Calculated properties

kermesite (Sb2OS2), antimony-121 Mössbauer spectra by r2SCAN+rVV10 => mean isomer shift δ with respect to InSb -4.84 mm/s
Zr10IrSb5 (space group I422), antimony-121 Mössbauer spectra by r2SCAN => mean isomer shift δ with respect to InSb 2.29 mm/s